{"compound": "Ca2Ni4SnAs3", "space_group": "P-4m2, No. 115", "method": "r²SCAN", "states at the Fermi level per eV per atom of its element (Ca 3d)": 0.31, "states at the Fermi level per eV per atom of its element (Ni 3d)": 0.74, "states at the Fermi level per eV per atom of its element (Sn 5s)": 0.10, "states at the Fermi level per eV per atom of its element (Sn 5p)": 0.29, "states at the Fermi level per eV per atom of its element (As 4s)": 0.050, "states at the Fermi level per eV per atom of its element (As 4p)": 0.43}
{"compound": "Cd5OS4", "space_group": "I-4m2", "system": "Li on Cd's site, site 4e at 0 0 0.22", "method": "r2SCAN with HSE06 band edges", "remark": "further charges may be stable", "zero phonon line (electron capture at charge 0) [eV]": 1.05, "relaxation energy (electron capture at charge 0) [eV]": 0.67, "mean phonon energy (electron capture at charge 0) [meV]": 24, "lower bound on the Huang Rhys factor (electron capture at charge 0)": 28.1, "classical barrier to nonradiative capture (electron capture at charge 0) [eV]": 0.06}
{"compound": "C10H8O6Pb", "space_group": "C2/c, No. 15", "method": "r2SCAN+rVV10 shifted to the HSE06 gap", "refractive index at 589 nm (at 20° from c)": 1.76, "refractive index at 589 nm (along b)": 1.88, "refractive index at 589 nm (at 30° from a)": 1.91}
{"compound": "Cs3NbF7", "space_group": "Cm, No. 8", "method": "r2SCAN shifted to the HSE06 gap", "refractive index at 589 nm (at 7° from a)": 1.51, "refractive index at 589 nm (along b)": 1.51, "refractive index at 589 nm (nearly perpendicular to the ab plane)": 1.52}
{"compound": "Zr4Ni3Pt", "space_group": "Pmm2, No. 25", "method": "r²SCAN", "bulk modulus [GPa]": 155}
{"compound": "monoclinic CrCl3", "method": "r2SCAN+D4", "formation energy [eV/atom]": -1.59, "lab value": "formation enthalpy = -560 kJ/mol (monoclinic)"}
{"compound": "HgCd3Te4", "space_group": "I-42m", "system": "interstitial Te", "method": "r2SCAN+rVV10 with HSE06 band edges", "transition level above valence band (+2/+1) [eV]": 0.18, "transition level below conduction band (+2/+1) [eV]": 0.97, "transition level above valence band (+1/0) [eV]": 0.28, "transition level below conduction band (+1/0) [eV]": 0.87}
{"compound": "BiGaO3", "space_group": "P4mm", "method": "r²SCAN", "remark": "has imaginary modes", "most imaginary phonon frequency [cm-1]": -57, "highest phonon frequency [cm-1]": 729, "highest longitudinal phonon frequency at gamma [cm-1]": 704}
{"compound": "Fe3Al2Ge", "space_group": "P63/mmc", "method": "r²SCAN", "magnetic moment [μB/atom]": 0.00}
{"compound": "Hg2SnF6", "space_group": "P-1, No. 2", "method": "r2SCAN+rVV10", "electrons per atom (filled shells, Hg 5d)": 9.9, "band centre from the valence band top (filled shells, Hg 5d) [eV]": -4.52, "electrons per atom (filled shells, Sn 5s)": 0.5, "band centre from the valence band top (filled shells, Sn 5s) [eV]": -7.41, "electrons per atom (filled shells, Sn 5p)": 0.7, "band centre from the valence band top (filled shells, Sn 5p) [eV]": -4.80}
{"compound": "NbW3S7Se", "space_group": "P3m1, No. 156", "system": "neutral sulfur interstitial, simulation box of 36 atoms", "method": "rev-vdW-DF2", "remark": "doubtful: the cells may differ in a second way, such as a distortion that only some of them made, so their differences needn't come from the stated change", "density of states within about 0.4 eV of the Fermi level [states/eV per atom]": 0.230}
{"compound": "SrMgPtGe2", "space_group": "I-4m2, No. 119", "method": "SOGGA11", "calculated band gap [eV]": 0.00}
{"compound": "Au2AlAsSe4", "space_group": "I-4", "method": "PBEsol", "calculated band gap [eV]": 0.67}
{"compound": "MgAsS3", "space_group": "C2/m, No. 12", "method": "r2SCAN+rVV10", "vibrational free energy (50 K) [meV/atom]": 43, "vibrational free energy (100 K) [meV/atom]": 41, "vibrational free energy (200 K) [meV/atom]": 27, "vibrational free energy (298 K) [meV/atom]": 3, "vibrational free energy (600 K) [meV/atom]": -109, "vibrational free energy (1000 K) [meV/atom]": -317}
{"compound": "ordered Mg0.5Zn0.5Se", "space_group": "Pmn21, No. 31", "method": "PBEsol", "transverse speed of sound in a polycrystal [km/s]": 1.963, "elastic Debye temperature [K]": 222.9}
{"compound": "BaAgP", "space_group": "Cmcm, No. 63", "method": "HSE06", "calculated band gap [eV]": 0.65}
{"compound": "Ag2CrV2Te6", "space_group": "C2/m, No. 12", "method": "r2SCAN+rVV10", "states at Fermi level with spin-orbit coupling [per eV per atom]": 0.33}
{"compound": "ordered Zr2CSe0.5S0.5", "space_group": "P-6m2, No. 187", "method": "r²SCAN", "bulk modulus [GPa]": 166}
{"compound": "IrSbSe", "space_group": "Pca21, No. 29", "method": "r2SCAN with spin–orbit coupling", "remark": "The undoped crystal's own electrons and holes change the coefficient by 10 μV/K or more up to 10¹⁸ per cm³ at 900 K, and the second set's often at heavier doping and lower temperature too. Those values hang on the gap, and on giving electrons and holes the same relaxation time. r2SCAN usually makes a gap too narrow. HSE06 gives these bands a gap of 1.55 eV", "undoped Seebeck coefficient (600 K) [μV/K]": -106, "undoped Seebeck coefficient (900 K) [μV/K]": -155}
{"compound": "CuGa", "space_group": "C2/m, No. 12", "method": "r²SCAN", "width of hyperbolic range [eV]": 0.00, "mean interband ε2 from 800 to 2500 nm": 29}
{"compound": "BaZnO2", "space_group": "Pnma, No. 62", "method": "r²SCAN", "strongest infrared line [cm-1]": 220, "strongest infrared line's intensity [km/mol]": 822, "total infrared intensity [km/mol]": 2224, "highest polar longitudinal frequency [cm-1]": 602}
{"compound": "MoPtSi", "space_group": "Pnma, No. 62", "method": "r²SCAN", "colour CIELAB (L*)": 78, "colour CIELAB (a*)": -1, "colour CIELAB (b*)": 6, "colour CIELAB (C*)": 6}
{"compound": "Y3P2Se", "space_group": "P-3m1, No. 164", "method": "r²SCAN", "electrons per atom (filled shells, Y 4d)": 2.0, "electrons per atom (filled shells, P 3p)": 4.0, "band centre from the Fermi level (filled shells, P 3p) [eV]": -3.21, "electrons per atom (filled shells, Se 4p)": 4.7, "band centre from the Fermi level (filled shells, Se 4p) [eV]": -4.67}
{"compound": "ScAlO3", "space_group": "R3c, No. 161", "method": "r2SCAN, of the electrons alone, at long wavelengths", "birefringence": 0.059, "refractive index": 1.977}